First-principles data

Q: What does DFT-LDA give for PdPtSi4 in P4/mmm, no. 123?
A: The unit-cell volume (Z = 1) is 93.95 Å³ and the volume per atom is 15.66 Å³.

Q: What does GFN1-xTB (tight binding) give for gray tin (Sn)?
A: The unit-cell volume is 275.5 Å³, the number of atoms in the cell is 8 and the volume per atom is 34.43 Å³.

Q: What does optB88-vdW give for HfSe2 in Pa-3, no. 205?
A: The unit-cell volume is 289.3 Å³ and the number of atoms in the cell is 12.

Task: estimate the PET-OMAD-S (machine-learned potential) result for C6HfSi3Ti2 in Cm, no. 8.
Answer: unit-cell volume 289.7 Å³ and number of atoms in the cell 24

Q: What does DFT (PBE) give for Ge4La3Li4 in Immm, no. 71?
A: The unit-cell volume (Z = 2) is 474.8 Å³.

Task: estimate the DFT-LDA result for GeSe6SiSn2 in R3, no. 146.
Answer: unit-cell volume (hexagonal axes, 30 atoms) 707.7 Å³

Q: What does DFT (r2SCAN) give for AuCu I?
A: The unit-cell volume (2 atoms) is 29.06 Å³ and the volume per atom is 14.53 Å³.

Q: What does hybrid DFT (HSE06) give for Li3I2Br in Cmc21?
A: The unit-cell volume is 723.8 Å³ and the number of atoms in the cell is 24.

Q: What does DFT (r2SCAN) give for ordered Zr0.5Ti0.5Fe2 in F-43m, no. 216?
A: The unit-cell volume is 338.6 Å³ and the number of atoms in the cell is 24.

Task: estimate the DFT (PBEsol) result for In2Mg in P-62m, no. 189.
Answer: unit-cell volume 144.0 Å³, number of atoms in the cell 6 and volume per atom 24.00 Å³

Q: What does DFT (r2SCAN) give for AsCsO8P2 in R-3, no. 148?
A: The unit-cell volume (hexagonal axes) is 524.9 Å³, the number of formula units Z is 3 and the volume per atom is 14.58 Å³.

Task: estimate the DFT (PBEsol) result for L12 Pd3Sn in Pm-3m.
Answer: unit-cell volume (4 atoms) 62.75 Å³

Task: estimate the DFT (r2SCAN) result for CrO4Ta in P-421m, no. 113.
Answer: unit-cell volume (24 atoms) 260.6 Å³ and volume per atom 10.86 Å³

Task: estimate the DFT (r2SCAN) result for H2O8Se2Zn in P21/c, no. 14.
Answer: unit-cell volume (26 atoms) 317.2 Å³

Task: estimate the MACE-MPA-0 (machine-learned potential) result for AuO4Sb in I-4, no. 82 (remark: doubtful: it relaxed to a cell whose proportions differ from the given one's by over 8%).
Answer: unit-cell volume (Z = 2) 200.2 Å³ and volume per atom 16.69 Å³

Task: estimate the DFT (r2SCAN) result for AsC2Mn4Sn in P-6m2, no. 187 (remark: not the ground state; doubtful).
Answer: unit-cell volume (8 atoms) 100.5 Å³

Task: estimate the PET-OMat-S (machine-learned potential) result for Au5Mo3 in Cmmm, no. 65.
Answer: unit-cell volume 274.1 Å³ and number of atoms in the cell 16

Task: estimate the MACE-MPA-0 (machine-learned potential) result for ordered Al0.5In0.5N in R-3m, no. 166.
Answer: unit-cell volume (hexagonal axes) 128.7 Å³ and number of atoms in the cell 12

Task: estimate the r²SCAN+U+rVV10 result for Br12In4Ti3 in Cm, no. 8.
Answer: unit-cell volume 1166 Å³ and number of formula units Z 2

Q: What does DFT (r2SCAN) give for Y4Sb3 in I-43d?
A: The unit-cell volume is 785.7 Å³ and the number of atoms in the cell is 28.

Task: estimate the DFT (r2SCAN) result for Mg2TaN3 in C2/m.
Answer: unit-cell volume (Z = 4) 249.4 Å³ and volume per atom 10.39 Å³

Q: What does DFT (r2SCAN) give for AgCrSe3Sn in Cmcm, no. 63?
A: The unit-cell volume (Z = 4) is 567.6 Å³ and the volume per atom is 23.65 Å³.

Task: estimate the DFT (r2SCAN) result for Al3NiSr in Pnma, no. 62.
Answer: unit-cell volume 380.6 Å³ and number of formula units Z 4

Task: estimate the PBE0 result for α-CdO4S in Pmn21, no. 31.
Answer: unit-cell volume (Z = 2) 151.1 Å³